Calculated properties

tetragonal BaLiN (space group #131)
functional: r2SCAN
total magnetic moment per atom: 0.00 μB/atom

tetragonal Cu$_7$Pd$_6$ (space group #139)
functional: r2SCAN
total magnetic moment per atom: 0.00 μB/atom

monoclinic NpPd$_2$Na$_2$S$_4$ (space group #12)
functional: r2SCAN
total magnetic moment per atom: 0.00 μB/atom

rhombohedral TaInMn$_2$O$_6$ (space group #146)
functional: PBEsol
total magnetic moment per atom: 0.00 μB/atom

monoclinic MgTiVP$_3$O$_{12}$ (space group #9)
functional: r2SCAN+U
total magnetic moment per atom: 0.11 μB/atom

garnet-type W$_2$Nd$_3$Li$_3$O$_{12}$
functional: r2SCAN
remark: 4f moments left out
total magnetic moment per atom: 0.00 μB/atom

triclinic BaTiO$_3$ (barium titanium oxide) (space group #2)
functional: HSEsol
total magnetic moment per atom: 0.00 μB/atom

ZrMnPt2 (space group Pmmm)
functional: MS-B86bl
remark: not the ground state
total magnetic moment per atom: 0.00 μB/atom